DFT results

At the PBEsol+DMFT level, Mn₂B₂Ga [Cmmm, orthorhombic] shows a Sommerfeld constant of 18.160 mJ/(mol K²).
At the PBEsol+DMFT level, MoNiAl [P-6m2] shows a Sommerfeld constant of 12.774 mJ/(mol K²).
At the PBEsol+DMFT level, TiZr₃N₄ [Pmmm, orthorhombic] shows a Sommerfeld constant of 7.552 mJ/(mol K²).
At the PBEsol+DMFT level, Hf₂CrSi₂ [P4/mbm, tetragonal] shows a Sommerfeld constant of 7.445 mJ/(mol K²).
According to PBEsol+DMFT, SrPdCuAsSb [P4/nmm, tetragonal] has a Sommerfeld constant of 4.005 mJ/(mol K²).
According to PBEsol+DMFT, Ti₈AgAuGa₆ [I4/mmm, tetragonal] has a Sommerfeld constant of 40.58 mJ/(mol K²).
At the PBEsol+DMFT level, TiMoPt₂Al₄ [Pmm2, orthorhombic] shows a Sommerfeld constant of 15.768 mJ/(mol K²).
According to PBEsol+DMFT, Co₅Pt₆Cu [Cmmm, orthorhombic] has a Sommerfeld constant of 212.4 mJ/(mol K²).
At the PBEsol+DMFT level, SrRhNiBiSb [P4/nmm] (+4.5% shear strain between [100] and [001]) shows a Sommerfeld constant of 8.765 mJ/(mol K²).
According to PBEsol+DMFT, Co₂Si [P6̄2m, hexagonal] has a Sommerfeld constant of 20.154 mJ/(mol K²).
At the PBEsol+DMFT level, Sr₃ZnCuO₅ [Imm2, orthorhombic] (remark: doubtful: the k-mesh, or the interpolation on it, may be too coarse) shows a Sommerfeld constant of 1.71 mJ/(mol K²).
According to PBEsol+DMFT, ZrTaMo₄ [Cmmm, orthorhombic] ([010], [001] shear strain component = +3.6%) has a Sommerfeld constant of 7.986 mJ/(mol K²).
According to PBEsol+DMFT, Hf₂PtNi [Amm2, orthorhombic] has a Sommerfeld constant of 5.280 mJ/(mol K²).
According to PBEsol+DMFT, V₂TiWS₈ [Pmm2, orthorhombic] has a Sommerfeld constant of 36.37 mJ/(mol K²).
According to PBEsol+DMFT, TaVB₄ [Pmma, orthorhombic] has a Sommerfeld constant of 7.608 mJ/(mol K²).
At the PBEsol+DMFT level, B11 TiAg [P4/nmm] shows a Sommerfeld constant of 1.860 mJ/(mol K²).
According to PBEsol+DMFT, NbRuRhCu [Pmmm] (on the lattice of NbRuNiCu) has a Sommerfeld constant of 11.984 mJ/(mol K²).
According to PBEsol+DMFT, Y3NiZn2Al3 [P-62m] has a Sommerfeld constant of 14.436 mJ/(mol K²).
At the PBEsol+DMFT level, CoRu2Al2 [Imm2] shows a Sommerfeld constant of 10.545 mJ/(mol K²).
At the PBEsol+DMFT level, D019 WCo₃ [P6₃/mmc, hexagonal] (biaxially strained by -1.5% in the (101̄0) plane) shows a Sommerfeld constant of 17.900 mJ/(mol K²).
At the PBEsol+DMFT level, BaIrRhO₆ [P312, trigonal] (pressure: 8 GPa) shows a Sommerfeld constant of 8.829 mJ/(mol K²).
According to PBEsol+DMFT, MoWB₄ [R3m, rhombohedral] (superlattice with a 1 + 1 repeat) has a Sommerfeld constant of 4.680 mJ/(mol K²).
At the PBEsol+DMFT level, TaCo₂ [Fd3̄m, cubic] (-3% strain applied along the [111] axis) shows a Sommerfeld constant of 17.646 mJ/(mol K²).
Experiment gives Mn2B (phase not stated) a Sommerfeld coefficient of 13.761 mJ/(mol K²). According to PBEsol+DMFT, Mn2B [I4/mcm] has a Sommerfeld constant of 7.395 mJ/(mol K²).
According to PBEsol+DMFT, Co₄CuSe₈ [F4̄3m, cubic] (+1.2% strain applied along the [001] axis) has a Sommerfeld constant of 24.65 mJ/(mol K²).
At the PBEsol+DMFT level, Sc2RuNi [P4/mmm] shows a Sommerfeld constant of 3.672 mJ/(mol K²).
At the PBEsol+DMFT level, a (101)-oriented surface of MoSi2-type Ti₂Pd [I4/mmm, tetragonal] (film thickness 5.9 Å) shows a Sommerfeld constant of 13.005 mJ/(mol K²).
According to PBEsol+DMFT, PdRhCo₃ [Cmmm, orthorhombic] has a Sommerfeld constant of 81.05 mJ/(mol K²).
At the PBEsol+DMFT level, Hf₂NbC₃ [P3̄m1, trigonal] shows a Sommerfeld constant of 3.882 mJ/(mol K²).
According to PBEsol+DMFT, Ti₂TaAl₃ [P2/m, monoclinic] has a Sommerfeld constant of 10.842 mJ/(mol K²).
According to PBEsol+DMFT, Co₃PtNi₂ [I4₁/amd, tetragonal] has a Sommerfeld constant of 126.54 mJ/(mol K²).
According to PBEsol+DMFT, hexagonal Ti₃Sn (biaxially strained by +1% in the (0001) plane) has a Sommerfeld constant of 15.936 mJ/(mol K²).